DFT (r2SCAN) predicts that CoMoTa2 in P4/mmm has a volume of the unit cell (4 atoms) of 61.68 Å³. DFT-PBEsol predicts that CdPbS2 in P3m1 has a volume of the unit cell of 115.7 Å³ and a number of formula units Z of 1. DFT (r2SCAN) gives PtAl2In2Ga in P-4m2 a volume of the unit cell of 122.3 Å³ and a number of formula units Z of 1. MACE-MPA-0 (machine-learned potential) predicts that Pt2Co3Mn5 in P4/mmm has a volume of the unit cell (10 atoms) of 131.8 Å³. r2SCAN+U predicts that MnNiF6 in Pn-3 has a volume of the unit cell (32 atoms) of 389.4 Å³ and a volume per atom of 12.17 Å³. r2SCAN+U predicts that Fe2Co2Na3O8 in P2/m has a volume of the unit cell (15 atoms) of 157.7 Å³. hybrid DFT (HSE06) gives RuCuSn in P4/nmm a volume of the unit cell (6 atoms) of 92.25 Å³. DFT-PBE gives Li2ClI in R-3m a volume of the unit cell (hexagonal axes) of 266.4 Å³ and a number of atoms in the cell of 12. r2SCAN+rVV10 gives MgCoO3 in R-3 a volume of the unit cell (hexagonal axes, 30 atoms) of 276.8 Å³. r2SCAN+D3(BJ) gives W3TaS7Te in P3m1 a volume of the unit cell of 229.6 Å³ and a number of formula units Z of 1. B3LYP predicts that Bi7AlSi8O28 in P1 has a volume of the unit cell of 603.7 Å³ and a number of atoms in the cell of 44. DFT (r2SCAN) gives Zn6AuPd5 in Cmmm a volume of the unit cell (24 atoms) of 340.8 Å³ and a volume per atom of 14.20 Å³. DFT-PBEsol predicts that Zr2BaSrO6 in Pmm2 has a volume of the unit cell of 143.7 Å³, a number of atoms in the cell of 10 and a volume per atom of 14.37 Å³. r2SCAN+rVV10 gives K2NbVS4 in Pmma a volume of the unit cell of 313.6 Å³ and a number of atoms in the cell of 16. DFT-PBEsol predicts that Zn2MgSSe2 in P3m1 has a volume of the unit cell (Z = 1) of 108.4 Å³. r2SCAN+D3(BJ) gives 1T-HfSe2 in P-3m1 a volume of the unit cell of 75.26 Å³ and a number of formula units Z of 1. MACE-MPA-0 (machine-learned potential) gives Sn2RbKS2O in C2/m (remark: doubtful: it relaxed to a cell whose proportions differ from the given one's by over 8%) a volume of the unit cell (14 atoms) of 458.5 Å³. DFT (r2SCAN) gives Au5Ge2Sb2 in C2/m a volume of the unit cell (18 atoms) of 404.1 Å³ and a volume per atom of 22.45 Å³. DFT (r2SCAN) predicts that MoSi31 in Cm has a volume of the unit cell of 1301 Å³, a number of atoms in the cell of 64 and a volume per atom of 20.33 Å³. DFT-PBEsol predicts that HfGa2MgO6 in R3 has a volume of the unit cell (hexagonal axes) of 315.3 Å³, a number of atoms in the cell of 30 and a volume per atom of 10.51 Å³. DFT-PBEsol gives trigonal Te a volume of the unit cell (3 atoms) of 96.09 Å³. optB86b-vdW gives L12 AuCu3 in Pm-3m a volume of the unit cell of 52.74 Å³ and a number of formula units Z of 1. DFT (r2SCAN) predicts that ZrHg2OF6 in Fd-3m has a volume of the unit cell (Z = 8) of 1089 Å³. DFT (r2SCAN) predicts that Hf11Au6N6 in Pmmn has a volume of the unit cell (46 atoms) of 702.0 Å³.